Na₂Mn₂(C₂O₄)(SO₃)₂·2H₂O (C2/c) by r2SCAN+U+rVV10 → Na-site Vzz -0.99 ×10²¹ V/m², asymmetry parameter of the electric field gradient at Na 0.82, absolute value of eQV_zz/h at the sodium nucleus 2.49 MHz, highest Na NQR frequency 1.38 MHz, Mn-site Vzz 2.17 ×10²¹ V/m², asymmetry parameter of the electric field gradient at Mn 0.36
intermetallic CoNi₂Pt₃ (Cmmm) by r2SCAN meta-GGA → Co-site Vzz -4.91 ×10²¹ V/m², absolute value of eQV_zz/h at the cobalt nucleus 49.9 MHz, highest Co NQR frequency 10.7 MHz
LiCeUSe₄ (lithium cerium uranium selenide) (Imma) by r2SCAN+rVV10 → Li-site Vzz -0.011 ×10²¹ V/m², asymmetry parameter of the electric field gradient at Li 0.47, absolute value of eQV_zz/h at the lithium nucleus 0.010 MHz, highest Li NQR frequency 0.005 MHz
YSc₂S₂ (yttrium scandium sulfide) (R3̄m) by r2SCAN meta-GGA → S-site Vzz 0.76 ×10²¹ V/m², asymmetry parameter of the electric field gradient at S 0.00, absolute value of eQV_zz/h at the sulfur nucleus 1.28 MHz, highest S NQR frequency 0.638 MHz
orthorhombic SrBi₂Ta₂O₉ (Cmc2₁) by r2SCAN meta-GGA → Sr-site Vzz -2.86 ×10²¹ V/m², asymmetry parameter of the electric field gradient at Sr 0.42, absolute value of eQV_zz/h at the strontium nucleus 21.1 MHz, highest Sr NQR frequency 3.47 MHz, Bi-site Vzz -47.9 ×10²¹ V/m², asymmetry parameter of the electric field gradient at Bi 0.44
intermetallic ScMg₂Sn₂ (Cmcm) by r2SCAN meta-GGA → Sc-site Vzz -0.22 ×10²¹ V/m², asymmetry parameter of the electric field gradient at Sc 0.10, absolute value of eQV_zz/h at the scandium nucleus 1.15 MHz, highest Sc NQR frequency 0.247 MHz
Sb₂SeBr (R3̄m) by r2SCAN+rVV10 → Se-site Vzz -5.77 ×10²¹ V/m², asymmetry parameter of the electric field gradient at Se 0.00, Br-site Vzz 10.0 ×10²¹ V/m², asymmetry parameter of the electric field gradient at Br 0.00, absolute value of eQV_zz/h at the bromine nucleus 75.0 MHz, highest Br NQR frequency 37.5 MHz
C₅H₃ClN₂O₂ (P2₁/c) by r2SCAN+rVV10 → Cl-site Vzz 35.9 ×10²¹ V/m², asymmetry parameter of the electric field gradient at Cl 0.23, absolute value of eQV_zz/h at the chlorine nucleus 71.0 MHz, highest Cl NQR frequency 35.8 MHz
PrScGe (praseodymium scandium germanide) (I4/mmm) by r2SCAN meta-GGA → Sc-site Vzz 1.29 ×10²¹ V/m², asymmetry parameter of the electric field gradient at Sc 0.74, absolute value of eQV_zz/h at the scandium nucleus 6.88 MHz, highest Sc NQR frequency 1.39 MHz, Ge-site Vzz -0.72 ×10²¹ V/m², asymmetry parameter of the electric field gradient at Ge 0.00
C₈H₁₆N₂O₆S (C2/c) by r2SCAN+rVV10 → N-site Vzz 3.03 ×10²¹ V/m², asymmetry parameter of the electric field gradient at N 0.11, absolute value of eQV_zz/h at the nitrogen nucleus 1.50 MHz, highest N NQR frequency 1.16 MHz, S-site Vzz 15.7 ×10²¹ V/m², asymmetry parameter of the electric field gradient at S 0.48
Zn₃ScGaO₆ (zinc scandium gallium oxide) (R3m) by r2SCAN meta-GGA → Sc-site Vzz 4.11 ×10²¹ V/m², asymmetry parameter of the electric field gradient at Sc 0.00, absolute value of eQV_zz/h at the scandium nucleus 21.9 MHz, highest Sc NQR frequency 4.69 MHz, Ga-site Vzz -3.44 ×10²¹ V/m², asymmetry parameter of the electric field gradient at Ga 0.00
MnRhVO₆ (manganese rhodium vanadium oxide) (P3̄1c) by r2SCAN+U → V-site Vzz -2.56 ×10²¹ V/m², asymmetry parameter of the electric field gradient at V 0.00, absolute value of eQV_zz/h at the vanadium nucleus 3.22 MHz, highest V NQR frequency 0.691 MHz, O-site Vzz -9.51 ×10²¹ V/m², asymmetry parameter of the electric field gradient at O 0.77
NbIrGa (P-6m2) by r2SCAN meta-GGA → Nb-site Vzz -8.64 ×10²¹ V/m², asymmetry parameter of the electric field gradient at Nb 0.00, absolute value of eQV_zz/h at the niobium nucleus 66.9 MHz, highest Nb NQR frequency 11.1 MHz, Ga-site Vzz 13.9 ×10²¹ V/m², asymmetry parameter of the electric field gradient at Ga 0.00
AgGaS₂ (silver gallium sulfide) (Pmn2₁) by r2SCAN meta-GGA → Ag-site Vzz 3.15 ×10²¹ V/m², asymmetry parameter of the electric field gradient at Ag 0.18, Ga-site Vzz -8.39 ×10²¹ V/m², asymmetry parameter of the electric field gradient at Ga 0.03, absolute value of eQV_zz/h at the gallium nucleus 34.7 MHz, highest Ga NQR frequency 17.4 MHz
Ba₂SrReO₆ (barium strontium rhenium oxide) (R3̄) by r2SCAN meta-GGA → O-site Vzz 1.51 ×10²¹ V/m², asymmetry parameter of the electric field gradient at O 0.88, absolute value of eQV_zz/h at the oxygen nucleus 0.932 MHz, highest O NQR frequency 0.251 MHz
Ni3RuSi4 (Pm) by r2SCAN meta-GGA → Ru-site Vzz 8.10 ×10²¹ V/m², asymmetry parameter of the electric field gradient at Ru 0.86, absolute value of eQV_zz/h at the ruthenium nucleus 90.1 MHz, highest Ru NQR frequency 24.4 MHz
Ag₆ReF₁₂ (silver rhenium fluoride) (R3̄) by r2SCAN meta-GGA → Ag-site Vzz 4.51 ×10²¹ V/m², asymmetry parameter of the electric field gradient at Ag 0.95, Re-site Vzz -2.13 ×10²¹ V/m², asymmetry parameter of the electric field gradient at Re 0.00, absolute value of eQV_zz/h at the rhenium nucleus 100 MHz, highest Re NQR frequency 30.0 MHz
intermetallic TiRh₂Cu (P4/mmm) by r2SCAN meta-GGA → Ti-site Vzz -0.95 ×10²¹ V/m², asymmetry parameter of the electric field gradient at Ti 0.00, absolute value of eQV_zz/h at the titanium nucleus 5.65 MHz, highest Ti NQR frequency 1.21 MHz, Rh-site Vzz -7.05 ×10²¹ V/m², asymmetry parameter of the electric field gradient at Rh 0.00
intermetallic MoRhPd (I4mm) by r2SCAN meta-GGA → Pd-site Vzz 4.18 ×10²¹ V/m², asymmetry parameter of the electric field gradient at Pd 0.00, absolute value of eQV_zz/h at the palladium nucleus 66.7 MHz, highest Pd NQR frequency 20.0 MHz
intermetallic Ca₈Pt₂Zn (Cm) by r2SCAN meta-GGA → Zn-site Vzz -2.27 ×10²¹ V/m², asymmetry parameter of the electric field gradient at Zn 0.80, absolute value of eQV_zz/h at the zinc nucleus 6.70 MHz, highest Zn NQR frequency 1.83 MHz
intermetallic FeNi₃Pd₄ (C2/m) by r2SCAN meta-GGA → Fe-site Vzz -1.33 ×10²¹ V/m², asymmetry parameter of the electric field gradient at Fe 0.54
C₁₅H₈ClFO₂ (P1̄) by r2SCAN+rVV10 → Cl-site Vzz 35.0 ×10²¹ V/m², asymmetry parameter of the electric field gradient at Cl 0.13, absolute value of eQV_zz/h at the chlorine nucleus 69.2 MHz, highest Cl NQR frequency 34.7 MHz, F-site Vzz 27.6 ×10²¹ V/m², asymmetry parameter of the electric field gradient at F 0.18
SmCo9Si4 (I4/mcm) by r2SCAN meta-GGA → Si-site Vzz -1.98 ×10²¹ V/m², asymmetry parameter of the electric field gradient at Si 0.62
Ba₃CaSn₂O₆ (barium calcium tin oxide) (P3̄m1) by r2SCAN meta-GGA → O-site Vzz 4.41 ×10²¹ V/m², asymmetry parameter of the electric field gradient at O 0.49, absolute value of eQV_zz/h at the oxygen nucleus 2.73 MHz, highest O NQR frequency 0.785 MHz
YBiRuO₆ (yttrium bismuth ruthenium oxide) (P3̄1c) by r2SCAN meta-GGA → Y-site Vzz 6.99 ×10²¹ V/m², asymmetry parameter of the electric field gradient at Y 0.00, Bi-site Vzz -0.60 ×10²¹ V/m², asymmetry parameter of the electric field gradient at Bi 0.00, absolute value of eQV_zz/h at the bismuth nucleus 6.16 MHz, highest Bi NQR frequency 1.03 MHz
C₁₈H₁₆Cl₂ (P1̄) by r2SCAN+rVV10 → Cl-site Vzz 33.2 ×10²¹ V/m², asymmetry parameter of the electric field gradient at Cl 0.18, absolute value of eQV_zz/h at the chlorine nucleus 65.5 MHz, highest Cl NQR frequency 32.9 MHz
Zr₃C₂N (C2/c) by r2SCAN meta-GGA → N-site Vzz 0.29 ×10²¹ V/m², asymmetry parameter of the electric field gradient at N 0.04, absolute value of eQV_zz/h at the nitrogen nucleus 0.144 MHz, highest N NQR frequency 0.109 MHz
Ag₂CuPdF₆ (silver copper palladium fluoride) (P2₁/c) by r2SCAN+U → Ag-site Vzz -3.19 ×10²¹ V/m², asymmetry parameter of the electric field gradient at Ag 0.52, Cu-site Vzz -24.4 ×10²¹ V/m², asymmetry parameter of the electric field gradient at Cu 0.03, absolute value of eQV_zz/h at the copper nucleus 130 MHz, highest Cu NQR frequency 65.0 MHz
CuMo₆Te₆ (copper molybdenum telluride) (C2/m) by r2SCAN+rVV10 → Cu-site Vzz -3.13 ×10²¹ V/m², asymmetry parameter of the electric field gradient at Cu 0.22, absolute value of eQV_zz/h at the copper nucleus 16.6 MHz, highest Cu NQR frequency 8.39 MHz
Na2(OH)Cl (P21/m) by r2SCAN meta-GGA → O-site Vzz 13.7 ×10²¹ V/m², asymmetry parameter of the electric field gradient at O 0.00, absolute value of eQV_zz/h at the oxygen nucleus 8.48 MHz, highest O NQR frequency 2.54 MHz, H-site Vzz 4.53 ×10²¹ V/m², asymmetry parameter of the electric field gradient at H 0.00
Ag₂InGaSe₄ (silver indium gallium selenide) (I4̄) by r2SCAN+rVV10 → In-site Vzz -0.78 ×10²¹ V/m², asymmetry parameter of the electric field gradient at In 0.00, absolute value of eQV_zz/h at the indium nucleus 14.5 MHz, highest In NQR frequency 2.42 MHz, Ga-site Vzz 0.28 ×10²¹ V/m², asymmetry parameter of the electric field gradient at Ga 0.00
K₃DyAs₂S₈ (C2/c) by r2SCAN+rVV10 → As-site Vzz -4.02 ×10²¹ V/m², asymmetry parameter of the electric field gradient at As 0.11, absolute value of eQV_zz/h at the arsenic nucleus 30.2 MHz, highest As NQR frequency 15.1 MHz